compound  symmetry  theory  result
Er₂Rh₂Al  Immm  r²SCAN  cell volume (Z = 2) 194.5 Å³
lonsdaleite Ge  -  GGA-PBEsol  cell volume 91.16 Å³; number of atoms in the cell 4
KLiCrO₄  I-4  HSE  cell volume (14 atoms) 247.0 Å³
C7H4CdN4O3  P21/c  r²SCAN+rVV10  cell volume 788.1 Å³; number of formula units Z 4
HgMnF₆  R-3  r²SCAN+U  cell volume (hexagonal axes) 318.7 Å³; number of formula units Z 3; volume per atom 13.28 Å³
γ-GaSe  -  optB88-vdW  cell volume (hexagonal axes) 314.5 Å³; number of atoms in the cell 12
PbSnSSe  P2/m  r²SCAN  cell volume 216.0 Å³; number of atoms in the cell 8
Sn₃GeTe₄  Cmmm  PET-OMat-S (machine-learned potential)  cell volume 502.0 Å³; number of formula units Z 2
NaLiBa₂As₂  P-62m  PBE+D3(BJ)  cell volume 507.4 Å³; number of formula units Z 3
CaPb₂F₆  I4/mmm  r²SCAN  cell volume (18 atoms) 287.8 Å³
InGaO₃  R3c  revPBE+D3(BJ)  cell volume (hexagonal axes, 30 atoms) 340.8 Å³
SnGe₂  Cmcm  r²SCAN  cell volume 637.4 Å³; number of formula units Z 8; volume per atom 26.56 Å³
TaGeSi  Cm  GGA-PBEsol  cell volume 363.1 Å³; number of atoms in the cell 24; volume per atom 15.13 Å³
Cu3Au-type Pt₃In  -  LAK  cell volume (Z = 1) 67.97 Å³
Sc₅RhCu₄  P4/mmm  r²SCAN  cell volume (10 atoms) 169.5 Å³
BiTe  C2/m  r²SCAN  cell volume 1450 Å³; number of formula units Z 20
MgCoF₆  P2₁/c  r²SCAN+U  cell volume 183.8 Å³; number of formula units Z 2
GeO2  P63mc  r²SCAN  cell volume (Z = 6) 392.2 Å³
CaP2O6  C2/m  LDA  cell volume 232.1 Å³; number of atoms in the cell 18; volume per atom 12.90 Å³
C₁₄H₂₆N₄O₁₀  P-1  r²SCAN+rVV10  cell volume (Z = 1) 439.6 Å³
ordered PbS₀.₂₅Se₀.₇₅  P4/mmm  revTPSS  cell volume 226.9 Å³; number of atoms in the cell 8
Ba₂Bi  I4/mmm  GGA-PBEsol  cell volume (12 atoms) 514.3 Å³
Ni₂CuAl  Pmmm  GGA-PBEsol  cell volume (4 atoms) 44.85 Å³; volume per atom 11.21 Å³
Rb2SnZn2Te4  C2/m  GGA-PBEsol  cell volume (Z = 2) 595.0 Å³; volume per atom 33.06 Å³